crystal, symmetry, theory, result
Hf₃PdC, "Cmcm, no. 63", DFT-r2SCAN, PDOS(EF) of hafnium 5d orbitals per eV per atom of Hf 0.68; PDOS(EF) of palladium 4d orbitals per eV per atom of Pd 0.19; PDOS(EF) of carbon 2p orbitals per eV per atom of C 0.089
bcc W(111) on trigonal MgAl₂C₂(0001), -, r2SCAN+rVV10, d_min (film–substrate) 2.13 angstrom; potential step due to the interface dipole 1.58 eV